1. monoclinic AgInSTe [Cc]: vdW-DF-C09 lowest optical phonon frequency at Γ (imaginary shown as negative) 12.77 cm^-1
2. monoclinic gallium(III) telluride [Cc]: full matrix elements in PBEsol, on HSE06's bands hole mobility μ_h (full matrix elements) 230 cm² V⁻¹ s⁻¹
3. monoclinic PtRh5Te12 [C2/m]: r2SCAN+rVV10 ρλ along the worst axis 70.1 ×10⁻¹⁶ Ω m²
4. hexagonal U3NiRu2Al3 [P-62m]: DFT (r2SCAN) 4d-projected electron count per Ru site in the occupied bands 7.2, barycentre of the filled part of the Ru 4d band referenced to the Fermi energy -2.69 eV, 3p-projected electron count per Al site in the occupied bands 1.9, barycentre of the filled part of the Al 3p band referenced to the Fermi energy -2.87 eV
5. rhombohedral CrRuIrGa [R3m]: DFT (r2SCAN) largest atomic spin magnetic moment 2.413 Bohr magnetons
6. monoclinic SrNiPtGe [P2/m], 1/1 superlattice: DFT-PBEsol DOS within ~0.4 eV of E_F 0.514 states/eV per atom
7. cubic Mg2Pt6C [Fm-3m]: hybrid DFT (HSE06) calculated bandgap 0.0 eV
8. tetragonal Zr2FeIr2CoAl2 [P-4m2], ε = +1.5% along [001], all other strain components zero: PET-OMat-S (machine-learned potential) E_strain 2.730 meV/atom, uniaxial stress σ (positive in tension) 3.805 GPa
9. tetragonal Hf5NbIn2(100) [I4/mmm], 10.8-Å-thick slab: DFT-PBEsol DOS within ~0.2 eV of E_F 1.070 states/eV per atom
10. wurtzite aluminum phosphide [P63mc]: r2SCAN50 calculated E_g^dir 5.583 eV [measured: AlP (zincblende, F-43m): smallest direct gap 3.63 eV (4 K, optical)]
11. Ni3Pd5 [Cmmm]: r2SCAN + spin-orbit coupling spin part of the magnetisation 0.47 T
12. orthorhombic CsZnGaF6 [Imma]: r2SCAN shifted to the HSE06 gap n_a(589 nm) 1.48, n_b(589 nm) 1.47, real part of the refractive index for E ∥ c at 589 nm 1.48
13. cubic CaYAgIn [F-43m], Ge_In defect, site fraction 1/8: DFT-PBEsol DOS within ~0.4 eV of E_F 0.523 states/eV per atom
14. HZO [Pc], Mg_Hf–Sr_Hf, ordered alloy: hybrid DFT (HSE06) (remark: the host may rearrange around Mg_Hf–Sr_Hf(+1)) total magnetisation (charge state +1) 1 Bohr magnetons
15. Li2PbF6 [P-31m]: BLYP mean atomic volume 13 A^3/atom
16. trigonal RbLiCrO4 [P31c]: DFT (r2SCAN) electron effective mass for density of states calculations 19 m_e, CB effective density of states at 300 K 2e+21 cm^-3, energy separation to the next conduction band 0.00 eV, m_h 4.3 m_e, hole DOS effective mass 7.6 m_e, N_V (300 K) 5.2e+20 cm^-3
17. h-yttrium manganite [P63cm], cell and ions relaxed in r2SCAN+U: hybrid DFT (HSE06) calculated minimum vertical gap between the valence and conduction bands 2.59 eV [measured: optical gap 1.28 eV (hexagonal, single crystal, 298 K, absorption edge)]
18. tetragonal Ag2GaAlTe4 [I-4], vanadium-for-Ga substitution, in the growth limit that most favours this defect: r2SCAN+rVV10 with HSE06 band edges E_form at the VBM (q = +2) 1.36 eV, E_form at the VBM (q = +1) 0.80 eV, E_form at the VBM (q = 0) 0.82 eV, E_form at the VBM (q = -1) 2.06 eV, E_form at the VBM (q = -2) 4.53 eV
19. hexagonal Y2IrSi3 [P63/mmc]: DFT (r2SCAN) ε_1 at 633 nm 4.0, ε″(633 nm) 18
20. orthorhombic YAgSnS3 [Pnma]: DFT (r2SCAN) V_zz(Ag) -7.60 ×10²¹ V/m², η_Q(Ag) 0.85, V_zz(Y) -5.75 ×10²¹ V/m², η_Q(Y) 0.97, V_zz(Sn) -11.1 ×10²¹ V/m², η_Q(Sn) 0.20
21. YScB4 [Pmmm], 1 + 1 superlattice: HSEsol calculated bandgap 0.0 eV
22. triclinic TlSrFe2Br8 [P1]: r2SCAN+U+rVV10 electron effective mass for density of states calculations 14 m_e, CB effective density of states at 300 K 1.3e+21 cm^-3, energy difference from the first conduction band to the next with the same spin 0.01 eV, E_CBM(opposite spin) − E_CBM 1.94 eV, m_h 13 m_e, hole DOS effective mass 9.1 m_e
23. triclinic Pd8InAl2 [P-1]: rev-vdW-DF2 DOS within ~0.4 eV of E_F 0.410 states/eV per atom
24. orthorhombic Ba2PtO3 [Immm]: DFT (r2SCAN) (remark: has imaginary modes) most negative vibrational frequency of the lattice -172 cm^-1, highest lattice vibrational frequency 747 cm^-1, highest Γ-point LO phonon wavenumber 663 cm^-1